[r2SCAN+rVV10] Ba3In2Te4 (P-3m1), (0001) surface: surface energy γ = 0.34 J/m2